- orthorhombic Ba₂PdUS₅ (space group Cmc2₁): r2SCAN+rVV10 volume of the unit cell (36 atoms) 916.6 Å³
- monoclinic PoTe<sub>3</sub>Se<sub>8</sub> (space group #5): rVV10 unit cell volume (Z = 2) 705.5 Å³, volume per atom 29.40 Å³
- cubic LiLuPdSi (space group #216): r²SCAN unit-cell volume (Z = 4) 253.8 Å³
- orthorhombic SrNi<sub>5</sub>Si<sub>2</sub>P (space group #63): r²SCAN cell volume V 496.1 Å³, number of atoms in the cell 36
- cubic In<sub>4</sub>LaY (space group #216): GGA-PBEsol cell volume 609.1 Å³, number of atoms in the cell 24, volume per atom 25.38 Å³
- trigonal ordered Zn<sub>0.5</sub>Cd<sub>0.5</sub>Se<sub>0.5</sub>Te<sub>0.5</sub> (space group #156): PET-MAD-S 1.6 (machine-learned potential) conventional cell volume (4 atoms) 114.7 Å³
- rhombohedral Ca<sub>2</sub>GaSbO<sub>6</sub> (space group #148): r²SCAN unit cell volume (hexagonal axes) 345.0 Å³, number of atoms in the cell 30, volume per atom 11.50 Å³
- monoclinic BeFeCl<sub>5</sub> (space group #15): r2SCAN+U cell volume 639.5 Å³, number of formula units Z 4
- monoclinic Ga<sub>3</sub>AlPAs<sub>3</sub> (space group #6): GGA-PBEsol unit cell volume 176.6 Å³, number of formula units Z 1
- trigonal InGa<sub>5</sub>P<sub>3</sub>Sb<sub>3</sub> (space group #156): GGA-PBEsol unit cell volume 301.0 Å³, number of formula units Z 1
- monoclinic LiH<sub>4</sub>AsCO<sub>3</sub> (space group #14): r2SCAN+rVV10 volume of the unit cell 413.9 Å³, number of formula units Z 4
- trigonal InGaAsSb (space group #156): r²SCAN conventional cell volume 114.8 Å³, number of formula units Z 1
- Cd2SSe (space group P-4m2): PET-OMAD-S (machine-learned potential) unit-cell volume 105.5 Å³, number of formula units Z 1, volume per atom 26.39 Å³
- tetragonal ordered Hf<sub>0.5</sub>Zr<sub>0.5</sub>Au (space group #99): r2SCAN+SOC unit-cell volume 77.98 Å³, number of atoms in the cell 4
- rhombohedral Hf<sub>6</sub>Mn<sub>8</sub>Fe<sub>8</sub>Si<sub>7</sub> (space group #160): GGA-PBE unit-cell volume (hexagonal axes, 87 atoms) 1139 Å³, volume per atom 13.09 Å³
- tetragonal Np<sub>3</sub>Si<sub>2</sub> (space group #127): r²SCAN conventional cell volume 239.7 Å³, number of atoms in the cell 10
- orthorhombic In<sub>4</sub>PAs<sub>2</sub>Sb (space group #25): GGA-PBE cell volume 243.1 Å³, number of formula units Z 1, volume per atom 30.39 Å³
- trigonal Rb<sub>2</sub>Mn<sub>5</sub>O<sub>9</sub> (space group #164): r2SCAN+U volume of the conventional unit cell 219.2 Å³, number of formula units Z 1
- tetragonal CaTaNO₂ (space group P4mm): r²SCAN unit-cell volume (Z = 1) 67.11 Å³
- cubic hafnia: PET-OMAD-S+D3(BJ) (machine-learned potential) unit-cell volume 125.3 Å³, number of atoms in the cell 12
- monoclinic Cr<sub>3</sub>OsO<sub>6</sub>(OH)<sub>2</sub> (space group #12): r²SCAN unit cell volume (28 atoms) 249.2 Å³, volume per atom 8.900 Å³
- Mn6InGaC2 (space group Fm-3m): HISS volume of the conventional unit cell (40 atoms) 598.4 Å³
- cubic SrCaPtAg (space group #216): r²SCAN unit cell volume 393.1 Å³, number of atoms in the cell 16
- triclinic W<sub>3</sub>Te<sub>2</sub>S<sub>12</sub> (space group #1): r2SCAN+D4 conventional cell volume (17 atoms) 419.7 Å³, volume per atom 24.69 Å³